First-principles data

formula; symmetry; system; theory; result
orthorhombic Ag₃RhLa₄; Pmm2, orthorhombic; -2.25% equibiaxial strain in (100), other strain components zero; DFT (r2SCAN); "electronic density of states near the Fermi level (within about 0.2 eV) 0.825 states/eV per atom; strain energy per atom 12.08 meV atom⁻¹; average in-plane stress (tensile positive) -3.276 GPa"
tetragonal SnPtRhSc; I4̄m2, tetragonal; -; DFT (r2SCAN); "electronic density of states near the Fermi level (within about 0.2 eV) 0.352 states/eV per atom; average Fermi velocity 3.296 10⁵ m/s"
Ag3Al5; P2/m; -; DFT-PBEsol; "electronic density of states near the Fermi level (within about 0.2 eV) 0.309 states/eV per atom; Hill-averaged shear modulus GH 38.66 GPa; Hill-averaged Young's modulus 102.5 GPa; polycrystalline Poisson's ratio ν (Hill average) 0.325; longitudinal acoustic velocity (polycrystalline average) 5.053 km s⁻¹; S-wave velocity of the polycrystalline material 2.572 km s⁻¹"
orthorhombic Si₄C₃Ge; Pmm2, orthorhombic; at 3 GPa; DFT (LDA); electronic density of states near the Fermi level (within about 0.2 eV) 0.100 states/eV per atom
trigonal Al₃NiRu₂; P3̄m1, trigonal; -; revTPSS; electronic density of states near the Fermi level (within about 0.2 eV) 0.231 states/eV per atom
cubic Pd₇Ge; Fm3̄m, cubic; +2.4% isotropic strain within the (001) plane; rSCAN; electronic density of states near the Fermi level (within about 0.2 eV) 1.195 states/eV per atom
rhombohedral SnAu₅; R32, rhombohedral; under +3% shear between [0001] and [11̄00]; DFT (LDA); electronic density of states near the Fermi level (within about 0.2 eV) 0.286 states/eV per atom
tetragonal Pt₂RuSc₃; P4/mmm, tetragonal; -; DFT (r2SCAN); "electronic density of states near the Fermi level (within about 0.2 eV) 0.332 states/eV per atom; direction-averaged ωp 4.957 eV; Drude plasma frequency for light polarized in the basal plane 5.419 eV; c-axis unscreened plasma energy 3.874 eV; direction-averaged resistivity scaling figure of merit (ρ0λ) 14.82 10⁻¹⁶ Ω m²; resistivity–mean free path product in the basal plane 12.31 10⁻¹⁶ Ω m²"
In3AuP4; I-42m; -; DFT-PBEsol; electronic density of states near the Fermi level (within about 0.2 eV) 0.514 states/eV per atom
Ta2CSeTe; -; sheet, two layers, parallel, Te over C; rev-vdW-DF2; electronic density of states near the Fermi level (within about 0.2 eV) 0.193 states/eV per atom
tetragonal CuPd₃Pt₂; P4/mmm, tetragonal; -; DFT-PBEsol; "electronic density of states near the Fermi level (within about 0.2 eV) 1.518 states/eV per atom; Hill-averaged shear modulus GH 66.61 GPa; Hill-averaged Young's modulus 181.9 GPa; C11 340.5 GPa; C12 148.2 GPa; C13 199.4 GPa"
LaGaAl3; I4mm; -; hybrid DFT (HSE06); electronic density of states near the Fermi level (within about 0.2 eV) 0.406 states/eV per atom